Compound	Space group	Method	V/N [Å3/atom]
RbNa2MnCl6	P1	r2SCAN+U+rVV10	26.0
MnFeZnN	R3m	r²SCAN	11.5
Cu3Mg	Pm-3m	EAM (force field)	14.8
Co2Mn4O11	C2/c	r2SCAN+U	9.0